{"formula": "Zn3TeSe2(01-14)", "sg": "P3m1", "xc": "r2SCAN+rVV10", "surface energy γ [J/m^2]": 0.48}
{"formula": "Nb4V3Mn11", "sg": "P-3m1", "case": "(01-11) surface", "xc": "PBEsol", "surface energy γ [J/m^2]": 3.23}
{"formula": "AlZn2Zr(113)", "sg": "P4/mmm", "xc": "PBEsol", "surface energy γ [J/m^2]": 1.95}
{"formula": "Mo7HfN12(101)", "sg": "Cm", "xc": "r²SCAN", "surface energy γ [J/m^2]": 1.90}
{"formula": "Al3Zn(100)", "sg": "Pm-3m", "xc": "r²SCAN", "surface energy γ [J/m^2]": 1.01}
{"formula": "In3AlN4", "sg": "Cm", "case": "(10-1) surface", "xc": "r²SCAN", "surface energy γ [J/m^2]": 1.55}
{"formula": "Zr2VCo3", "sg": "P63/mmc", "case": "(10-10) surface, 13.0 Å film", "xc": "SevenNet-l3i5 (machine-learned potential)", "surface energy γ [J/m^2]": 1.86}
{"formula": "Pb3Au(112)", "sg": "I-42m", "xc": "r2SCAN+rVV10", "surface energy γ [J/m^2]": 0.59}